Computed values

| compound | space group | method | result |
|---|---|---|---|
| MgCdIn4O8 | F-43m | PBEsol+D3(BJ) | unit cell volume 738.0 Å³; number of formula units Z 4 |
| Ga3Al3N5P | P3m1 | PET-MAD-S 1.6 (machine-learned potential) | unit cell volume 145.9 Å³; number of atoms in the cell 12 |
| lithium aluminum selenide | Pmm2 | HSE06 hybrid DFT | unit cell volume 91.36 Å³; number of formula units Z 1 |
| Cu4TiTe4 | I-42m | r2SCAN meta-GGA | unit cell volume 427.9 Å³; number of atoms in the cell 18; volume per atom 23.77 Å³ |
| LiCm2IrO6 | P21/c | r2SCAN meta-GGA | unit cell volume (20 atoms) 237.4 Å³; volume per atom 11.87 Å³ |
| Pb8SeTe7 | C2/m | GFN1-xTB (tight binding) | unit cell volume (32 atoms) 944.7 Å³ |
| C17H12F12N12 | I-4 | r2SCAN+rVV10 | unit cell volume (106 atoms) 1081 Å³ |
| ordered W0.5Mo0.5S2 | Pm | PBE+D3(BJ) | unit cell volume (6 atoms) 103.7 Å³; volume per atom 17.28 Å³ |
| perovskite Sc3AlN | - | PET-MAD-S 1.6 (machine-learned potential) | unit cell volume 85.43 Å³; number of atoms in the cell 5 |
| TiNb2 | Cmmm | PET-OMat-S (machine-learned potential) | unit cell volume (12 atoms) 214.6 Å³ |
| C8H6N2O | P21/c | r2SCAN+rVV10 | unit cell volume 674.6 Å³; number of formula units Z 4 |
| CdZn4Te5 | P3m1 | DFT (PBEsol) | unit cell volume 582.2 Å³; number of atoms in the cell 20 |
| Pb3Sn2SeTe4 | I4/mmm | MACE-MPA-0 (machine-learned potential) | unit cell volume 666.8 Å³; number of formula units Z 2 |
| Na2PmAcTe4 | P2/m | r2SCAN+rVV10 | unit cell volume 275.3 Å³; number of atoms in the cell 8 |
| Y2Si3As4O3 | P-421m | SevenNet-0 (machine-learned potential) | unit cell volume (24 atoms) 494.9 Å³; volume per atom 20.62 Å³ |
| lanthanum gallate | Pm-3m | BLYP | unit cell volume (Z = 1) 62.26 Å³ |
| Al4As3Sb | Pmm2 | r2SCAN meta-GGA | unit cell volume 195.3 Å³; number of formula units Z 1 |
| Th6Au3Sn | P63mc | r2SCAN meta-GGA | unit cell volume 570.8 Å³; number of formula units Z 2 |
| ZrTaSi2 | R-3m | PET-MAD-S 1.6 (machine-learned potential) | unit cell volume (hexagonal axes) 215.4 Å³; number of atoms in the cell 12; volume per atom 17.95 Å³ |
| Ca3SeC3 | P-6m2 | r2SCAN+D3(BJ)-ATM | unit cell volume 131.2 Å³; number of atoms in the cell 7 |
| ZnSnO2 | P4mm | DFT-LDA | unit cell volume 63.10 Å³; number of formula units Z 1 |
| La2CrNiO6 | Fm-3m | r2SCAN meta-GGA | unit cell volume 459.1 Å³; number of atoms in the cell 40 |
| BaAlGa2Si | I4mm | DFT (PBEsol) | unit cell volume (10 atoms) 216.1 Å³ |
| FeOCl-type titanium nitride iodide | - | r2SCAN+rVV10 | unit cell volume 124.9 Å³; number of formula units Z 2 |
| Y2HgTe4 | Fd-3m | r2SCAN+rVV10 | unit cell volume 1974 Å³; number of formula units Z 8 |
| Ra2SiPo2S2 | P21/m | r2SCAN+rVV10 | unit cell volume 482.6 Å³; number of atoms in the cell 14; volume per atom 34.47 Å³ |
| Hf3MoCu2 | Cmmm | r2SCAN meta-GGA | unit cell volume (Z = 4) 413.8 Å³ |
| Ca2VO4 | Pbam | DFT (PBEsol) | unit cell volume 163.4 Å³; number of formula units Z 2 |
| PbBr2 | R-3m | vdW-DF-cx | unit cell volume (hexagonal axes, Z = 3) 318.7 Å³ |
| Rh6PdCu | C2/m | PET-OMat-S (machine-learned potential) | unit cell volume 669.4 Å³; number of formula units Z 6; volume per atom 13.95 Å³ |
| Rb2AgCuTe2 | P-6m2 | mBEEF | unit cell volume 200.9 Å³; number of formula units Z 1 |
| In2Al2PSb3 | Cm | DFT (PBEsol) | unit cell volume 469.3 Å³; number of formula units Z 2 |